formula, space group, system, functional, surface energy [J/m^2]
hexagonal WCoP2(0001) slab, P6_3/mmc, "top layer a half layer of Co, then P", DFT-r2SCAN, 2.49